First-principles data

SCAN+rVV10 run on AlAsSiSe (P3m1) finished: volume of the unit cell = 95.88 Å³, number of atoms in the cell = 4, volume per atom = 23.97 Å³
DFT-PBEsol run on PtNiRu4Ta2 (P4/mmm) finished: unit cell volume = 112.5 Å³, number of formula units Z = 1, volume per atom = 14.07 Å³